| compound | symmetry | case | functional | cleavage energy [J m-2] |
|---|---|---|---|---|
| InGaSeTe | R3m | sheet, number of layers: 2 | PET-MAD-S 1.6+D3(BJ) (machine-learned potential) | 0.30 |
| tetradymite-type Sb2SeTe2 | - | sheet, number of layers: 2 | PET-OMAD-S+D3(BJ) (machine-learned potential) | 0.72 |